With r2SCAN, we obtain for CrRh6Ga (P4/mmm) (remark: metallic, and in good metals electrons carry most of the heat) a K/μ of 2.02, a P-wave velocity VP of 5.93 km/s, a shear wave velocity of 3.24 km/s, an average elastic wave velocity vm of 3.61 km/s, a Debye temp. of 450 K and a minimum lattice thermal conductivity of 1.2 W/mK.
With r2SCAN, we obtain for SrAg2GeSe2S2 (C2, No. 5) a K/μ of 2.71, a P-wave velocity VP of 3.49 km/s, a shear wave velocity of 1.74 km/s, an average elastic wave velocity vm of 1.95 km/s, a Debye temp. of 201 K and a minimum lattice thermal conductivity of 0.46 W/mK.
With r²SCAN+U, we obtain for MgMnTi2O6 (R3, No. 146) a K/μ of 2.13, a P-wave velocity VP of 8.21 km/s, a shear wave velocity of 4.41 km/s, an average elastic wave velocity vm of 4.93 km/s, a Debye temp. of 668 K and a minimum lattice thermal conductivity of 2.0 W/mK.
With r2SCAN, we obtain for Pd5Cu4Au (P4/mmm, No. 123) (remark: metallic, and in good metals electrons carry most of the heat) a K/μ of 3.78, a P-wave velocity VP of 4.44 km/s, a shear wave velocity of 1.96 km/s, an average elastic wave velocity vm of 2.22 km/s, a Debye temp. of 275 K and a minimum lattice thermal conductivity of 0.81 W/mK.
Calculations on ordered Ba0.75Sr0.25 (Cmcm, No. 63) with r2SCAN (remark: metallic, and in good metals electrons carry most of the heat) yield a K/μ of 1.51, a P-wave velocity VP of 2.28 km/s, a shear wave velocity of 1.35 km/s, an average elastic wave velocity vm of 1.50 km/s, a Debye temp. of 112 K and a minimum lattice thermal conductivity of 0.18 W/mK.
With r2SCAN, we obtain for W2RuIr9 (P4/mmm, No. 123) (remark: metallic, and in good metals electrons carry most of the heat) a K/μ of 1.54, a P-wave velocity VP of 5.58 km/s, a shear wave velocity of 3.29 km/s, an average elastic wave velocity vm of 3.65 km/s, a Debye temp. of 447 K and a minimum lattice thermal conductivity of 1.1 W/mK.
Calculations on BaSr8 (C2/m, No. 12) with r2SCAN (remark: metallic, and in good metals electrons carry most of the heat) yield a K/μ of 2.17, a P-wave velocity VP of 2.52 km/s, a shear wave velocity of 1.35 km/s, an average elastic wave velocity vm of 1.50 km/s, a Debye temp. of 117 K and a minimum lattice thermal conductivity of 0.20 W/mK.
With r2SCAN, we obtain for PbDyCuSe3 (Pnma, No. 62) a K/μ of 2.02, a P-wave velocity VP of 3.37 km/s, a shear wave velocity of 1.84 km/s, an average elastic wave velocity vm of 2.05 km/s, a Debye temp. of 211 K and a minimum lattice thermal conductivity of 0.47 W/mK.
With r2SCAN, we obtain for Li2Ni12P7 (P-6, No. 174) (remark: metallic, and in good metals electrons carry most of the heat) a K/μ of 3.28, a P-wave velocity VP of 6.09 km/s, a shear wave velocity of 2.84 km/s, an average elastic wave velocity vm of 3.19 km/s, a Debye temp. of 420 K and a minimum lattice thermal conductivity of 1.3 W/mK.
Calculations on MgZnTi2O6 (C2/c) with r2SCAN yield a K/μ of 2.34, a P-wave velocity VP of 6.66 km/s, a shear wave velocity of 3.48 km/s, an average elastic wave velocity vm of 3.89 km/s, a Debye temp. of 513 K and a minimum lattice thermal conductivity of 1.5 W/mK.
Calculations on Na4ZnU3N8 (R-3m, No. 166) with r2SCAN yield a K/μ of 4.84, a P-wave velocity VP of 4.21 km/s, a shear wave velocity of 1.69 km/s, an average elastic wave velocity vm of 1.92 km/s, a Debye temp. of 237 K and a minimum lattice thermal conductivity of 0.73 W/mK.
Calculations on MgCdSnO4 (Imma, No. 74) with r2SCAN yield a K/μ of 2.74, a P-wave velocity VP of 5.94 km/s, a shear wave velocity of 2.94 km/s, an average elastic wave velocity vm of 3.30 km/s, a Debye temp. of 422 K and a minimum lattice thermal conductivity of 1.2 W/mK.
Calculations on Pb2Ti3O8 (C2/m, No. 12) with r²SCAN+rVV10 yield a K/μ of 2.33, a P-wave velocity VP of 4.82 km/s, a shear wave velocity of 2.52 km/s, an average elastic wave velocity vm of 2.82 km/s, a Debye temp. of 351 K and a minimum lattice thermal conductivity of 0.96 W/mK.
With r2SCAN, we obtain for SrMgIn (P-62m, No. 189) (remark: metallic, and in good metals electrons carry most of the heat) a K/μ of 2.20, a P-wave velocity VP of 3.62 km/s, a shear wave velocity of 1.93 km/s, an average elastic wave velocity vm of 2.15 km/s, a Debye temp. of 205 K and a minimum lattice thermal conductivity of 0.42 W/mK.
With r2SCAN, we obtain for Zr6In5Al (Immm, No. 71) (remark: metallic, and in good metals electrons carry most of the heat) a K/μ of 1.78, a P-wave velocity VP of 4.91 km/s, a shear wave velocity of 2.78 km/s, an average elastic wave velocity vm of 3.09 km/s, a Debye temp. of 331 K and a minimum lattice thermal conductivity of 0.75 W/mK.
With r2SCAN, we obtain for LaMoGe3 (P63/mmc, No. 194) (remark: metallic, and in good metals electrons carry most of the heat) a K/μ of 1.54, a P-wave velocity VP of 5.36 km/s, a shear wave velocity of 3.16 km/s, an average elastic wave velocity vm of 3.50 km/s, a Debye temp. of 385 K and a minimum lattice thermal conductivity of 0.89 W/mK.
Calculations on ZrTaGaC (P-6m2, No. 187) with r2SCAN (remark: metallic, and in good metals electrons carry most of the heat) yield a K/μ of 1.64, a P-wave velocity VP of 5.74 km/s, a shear wave velocity of 3.33 km/s, an average elastic wave velocity vm of 3.69 km/s, a Debye temp. of 442 K and a minimum lattice thermal conductivity of 1.1 W/mK.
Calculations on ordered MgTe0.75Se0.25 (P-4m2, No. 115) with r²SCAN+rVV10 yield a K/μ of 2.97, a P-wave velocity VP of 4.02 km/s, a shear wave velocity of 1.94 km/s, an average elastic wave velocity vm of 2.18 km/s, a Debye temp. of 206 K and a minimum lattice thermal conductivity of 0.44 W/mK.
With r2SCAN, we obtain for RuPdAl2 (P4/mmm) (remark: metallic, and in good metals electrons carry most of the heat) a K/μ of 1.85, a P-wave velocity VP of 6.49 km/s, a shear wave velocity of 3.64 km/s, an average elastic wave velocity vm of 4.05 km/s, a Debye temp. of 505 K and a minimum lattice thermal conductivity of 1.3 W/mK.
With r2SCAN, we obtain for ScCo4Sn4Ge2 (I-42m, No. 121) (remark: metallic, and in good metals electrons carry most of the heat) a K/μ of 2.07, a P-wave velocity VP of 5.07 km/s, a shear wave velocity of 2.75 km/s, an average elastic wave velocity vm of 3.06 km/s, a Debye temp. of 355 K and a minimum lattice thermal conductivity of 0.89 W/mK.
Calculations on BaSrLaBiO6 (P-1) with r2SCAN yield a K/μ of 2.29, a P-wave velocity VP of 5.22 km/s, a shear wave velocity of 2.74 km/s, an average elastic wave velocity vm of 3.07 km/s, a Debye temp. of 359 K and a minimum lattice thermal conductivity of 0.92 W/mK.
With r2SCAN, we obtain for Zr2NiPt (Amm2) (remark: metallic, and in good metals electrons carry most of the heat) a K/μ of 3.27, a P-wave velocity VP of 4.78 km/s, a shear wave velocity of 2.23 km/s, an average elastic wave velocity vm of 2.51 km/s, a Debye temp. of 285 K and a minimum lattice thermal conductivity of 0.75 W/mK.
With r2SCAN, we obtain for Zr2Mo3Cr (R-3m, No. 166) (remark: metallic, and in good metals electrons carry most of the heat) a K/μ of 2.94, a P-wave velocity VP of 5.55 km/s, a shear wave velocity of 2.68 km/s, an average elastic wave velocity vm of 3.02 km/s, a Debye temp. of 345 K and a minimum lattice thermal conductivity of 0.89 W/mK.
Calculations on SnGe2Se6 (C2/c, No. 15) with r²SCAN+rVV10 yield a K/μ of 1.66, a P-wave velocity VP of 2.92 km/s, a shear wave velocity of 1.69 km/s, an average elastic wave velocity vm of 1.87 km/s, a Debye temp. of 184 K and a minimum lattice thermal conductivity of 0.38 W/mK.
Calculations on WMnCo (Imma, No. 74) with r2SCAN (remark: metallic, and in good metals electrons carry most of the heat) yield a K/μ of 1.46, a P-wave velocity VP of 5.94 km/s, a shear wave velocity of 3.55 km/s, an average elastic wave velocity vm of 3.93 km/s, a Debye temp. of 505 K and a minimum lattice thermal conductivity of 1.3 W/mK.
With r²SCAN+U, we obtain for Zn3Mn9O16 (P-4m2, No. 115) a K/μ of 2.57, a P-wave velocity VP of 6.73 km/s, a shear wave velocity of 3.41 km/s, an average elastic wave velocity vm of 3.82 km/s, a Debye temp. of 512 K and a minimum lattice thermal conductivity of 1.5 W/mK.
Calculations on HfPdAuIn (F-43m, No. 216) with r2SCAN (remark: metallic, and in good metals electrons carry most of the heat) yield a K/μ of 5.59, a P-wave velocity VP of 3.74 km/s, a shear wave velocity of 1.42 km/s, an average elastic wave velocity vm of 1.61 km/s, a Debye temp. of 182 K and a minimum lattice thermal conductivity of 0.53 W/mK.
With r2SCAN, we obtain for NiAgZn6 (P4/mmm, No. 123) (remark: metallic, and in good metals electrons carry most of the heat) a K/μ of 3.11, a P-wave velocity VP of 4.42 km/s, a shear wave velocity of 2.10 km/s, an average elastic wave velocity vm of 2.36 km/s, a Debye temp. of 294 K and a minimum lattice thermal conductivity of 0.84 W/mK.
Calculations on Ti6IrBi2 (P-62m, No. 189) with r2SCAN (remark: metallic, and in good metals electrons carry most of the heat) yield a K/μ of 2.32, a P-wave velocity VP of 4.42 km/s, a shear wave velocity of 2.31 km/s, an average elastic wave velocity vm of 2.59 km/s, a Debye temp. of 289 K and a minimum lattice thermal conductivity of 0.71 W/mK.
Calculations on Nb2Rh2InSb (I-42d, No. 122) with r2SCAN yield a K/μ of 2.48, a P-wave velocity VP of 5.37 km/s, a shear wave velocity of 2.75 km/s, an average elastic wave velocity vm of 3.08 km/s, a Debye temp. of 341 K and a minimum lattice thermal conductivity of 0.83 W/mK.
Calculations on Bi2V3S6 (P63/mcm, No. 193) with r2SCAN (remark: metallic, and in good metals electrons carry most of the heat) yield a K/μ of 2.11, a P-wave velocity VP of 4.10 km/s, a shear wave velocity of 2.21 km/s, an average elastic wave velocity vm of 2.46 km/s, a Debye temp. of 266 K and a minimum lattice thermal conductivity of 0.62 W/mK.
Calculations on Pd(NO3)2·2H2O (P21/c) with r²SCAN+rVV10 yield a K/μ of 2.27, a P-wave velocity VP of 3.79 km/s, a shear wave velocity of 1.99 km/s, an average elastic wave velocity vm of 2.23 km/s, a Debye temp. of 311 K and a minimum lattice thermal conductivity of 0.95 W/mK.